Calculated properties

Crystal & Space group & Theory & Optical reflectivity R at 450 nm [%] & Optical reflectivity R at 550 nm [%] & Optical reflectivity R at 633 nm [%] & Optical reflectivity R at 650 nm [%] \\
\hline
La4Pd3Sn & Pmm2 & r²SCAN & 44 & 49 & 50 & 52 \\
PtZn$_5$ & No. 12 & r²SCAN & 64 & 70 & 69 & 70 \\
Cu$_2$IrZr & No. 139 & r²SCAN & 57 & 55 & 50 & 49 \\
EuF$_4$Fr$_2$ & No. 139 & r²SCAN & 5 & 6 & 5 & 5 \\
Al$_3$NiSn$_2$Y$_3$ & No. 189 & r²SCAN & 50 & 48 & 50 & 50 \\
Ge$_2$InY$_2$ & No. 127 & r²SCAN & 53 & 49 & 58 & 59 \\
Al$_2$CuPt$_9$ & No. 123 & r²SCAN & 64 & 66 & 62 & 60 \\
La2Au3ZnIn4 & P-4m2 & r²SCAN & 47 & 50 & 57 & 58 \\
B$_4$Fe$_2$Ti & No. 71 & r²SCAN & 46 & 54 & 53 & 53 \\
HfSbTe & No. 71 & r2SCAN+rVV10 & 41 & 45 & 47 & 47 \\
AuCaGePd & No. 129 & r²SCAN & 46 & 50 & 44 & 46 \\
V2SiC & P63/mmc & r²SCAN & 44 & 49 & 52 & 54 \\